Simulation summary

Crystal, Symmetry, Theory, Result
NbLi3Te4, No. 215, DFT-PBEsol, unit cell volume 276.5 Å³; number of atoms in the cell 8
SnAg3, No. 221, DFT-PBE, unit cell volume 77.92 Å³; number of formula units Z 1; volume per atom 19.48 Å³
SnEuSi3O9, No. 188, DFT (r2SCAN), unit cell volume (28 atoms) 374.4 Å³; volume per atom 13.37 Å³
BiAg, No. 51, DFT (r2SCAN), unit cell volume 198.5 Å³; number of atoms in the cell 8; volume per atom 24.81 Å³